First-principles data

According to HSE, delafossite CuInO2 [No. 166] (shear strain of +1.2% between the [11-20] and [1-100] directions) has a calculated smallest direct gap of 2.641 eV, an energy relative to the unstrained cell of 0.350 meV/atom and a shear stress of 0.682 GPa.

At the HISS level, tetragonal Sr2CaBN3(110) surface [No. 123] (10.4-Å-thick slab) shows a calculated smallest direct gap of 1.935 eV.

At the rVV10 level, C5H5ClIN [P21/m] shows a calculated smallest direct gap of 2.020 eV.

At the HSE level, monoclinic RbHSe [No. 11] shows a calculated smallest direct gap of 3.636 eV.

According to sX-LDA, a (010) film of HgGa2Se2 (about 9 Å thick ({11-20} on the underlying hexagonal axes)) has a calculated smallest direct gap of 1.002 eV.

At the rVV10 level, monoclinic Sn2PtS3Se3 [No. 8] (pressure: 1 GPa) shows a calculated smallest direct gap of 0.825 eV.

At the GGA-PBEsol level, trigonal HgZn7S7Se [No. 156] shows a calculated smallest direct gap of 0.266 eV.

According to LDA, tetragonal ZnBeSi2As4 [No. 82] has a calculated smallest direct gap of 1.111 eV.